r²SCAN gives half-Heusler MgCuBi (space group #216) a pressure coefficient dω/dp of the highest optical phonon of 6.4 cm-1/GPa, a Grüneisen parameter γ<sub>i</sub> of the highest-wavenumber mode of 2.16, a minimum mode Grüneisen parameter γ<sub>min</sub> (ω ≥ 50 cm-1) of 2.16 and a modulus of volume elasticity of 64 GPa.
r²SCAN predicts that the Ca-Cu-Al compound CaCu<sub>4</sub>Al<sub>8</sub> (space group #139) has a pressure coefficient dω/dp of the highest optical phonon of 6.6 cm-1/GPa, a Grüneisen parameter γ<sub>i</sub> of the highest-wavenumber mode of 1.80, a minimum mode Grüneisen parameter γ<sub>min</sub> (ω ≥ 50 cm-1) of 0.89 and a modulus of volume elasticity of 104 GPa.